Cu2WO4 (space group P-1), S on O's site, site 2i at 0.13 0.66 0.6, in the growth that favours it most by r2SCAN with HSE06 band edges => E_form at the VBM (q = +1) 1.82 eV, E_form at the VBM (q = 0) 2.04 eV
CuAlxSc1−xO2 (x = 0.633) (space group R-3m), statistically disordered mixed crystal by DFT-r2SCAN => E_form -2.36 eV atom⁻¹
m-HfO2, substitutional In on the Hf site by DFT-HSE06 (remark: the host may rearrange around In_Hf(+1)) => total magnetisation (charge state +1) 2 μ_B
NdFeO3 (space group Pnma), at 600 K by r2SCAN+U => Λ_median of heat-carrying phonons 22 nm, median group speed of heat-conducting phonon modes 3.0 km s⁻¹, median τ_ph (heat carriers) 7.1 ps
Sr2LuInTe4 (space group Cmmm), ordering with P2/m symmetry, 62% of pairs unlike by PET-OMat-S (machine-learned potential) => total energy with respect to the P2/m configuration with 46% unlike-atom pairs -59.13 meV atom⁻¹
YRhPtZn (space group F-43m) by DFT-r2SCAN => avg. Bader vol. (Y) 12.8 Å³, avg. Bader vol. (Rh) 19.6 Å³, avg. Bader vol. (Pt) 22.7 Å³, avg. Bader vol. (Zn) 13.0 Å³
Ba3Te2O9 (space group P63/mmc), substitutional N on the O site, site multiplicity 6, Wyckoff letter h, frac. coords 0.86 0.71 0.25 by r2SCAN with HSE06 band edges => PL band width W(300 K) for hole capture by the -1 state 0.64 eV
SrZn2Br6 (space group C2/c) by DFT-r2SCAN => r2SCAN band gap without spin-orbit coupling 4.02 eV
CsGa3 (space group I-4m2) by DFT-r2SCAN => E_form -0.23 eV atom⁻¹
CoNiPt (space group P21/m) by DFT-r2SCAN => worst-axis ρ_0λ 12.5 ×10⁻¹⁶ Ω m², transport spin polarisation 52 %
LaRuIrAsSi (space group P4mm), 1/1 SL by DFT-PBEsol => reflectivity R(λ = 589 nm) 46.71 %, n at 589 nm 3.641, extinction coefficient at 589 nm 2.407, n at 193 nm 2.157, extinction coefficient at 193 nm 2.187
Ba6Pd3Au (space group P21/m) by DFT-r2SCAN => worst-axis ρ_0λ 79.0 ×10⁻¹⁶ Ω m²
Zn6VO4(PO4)3 (space group P1) by DFT-r2SCAN => modulus of rigidity 28 GPa, Young's modulus 76 GPa
CaZnGa6 (space group P4/mmm) by DFT-r2SCAN => reflectance at a wavelength of 450 nm 64 %, reflectance at a wavelength of 550 nm 66 %, reflectance at a wavelength of 633 nm 64 %, reflectance at a wavelength of 650 nm 63 %
YTeO3(NO3) (space group Cmce) by r2SCAN+rVV10 => nearest-neighbour N–O distance 1.21 Å, nearest-neighbour Te–O distance 1.90 Å, nearest-neighbour Y–O distance 2.27 Å
Ca(AsF6)2 (space group P-4m2), electron transport by HSE06 + SOC => peak relaxation-time-normalized power factor at room temperature 3.6 ×10¹⁰ W/(m K² s), peak relaxation-time-normalized power factor at 600 K 9.8 ×10¹⁰ W/(m K² s), peak relaxation-time-normalized power factor at 900 K 17 ×10¹⁰ W/(m K² s)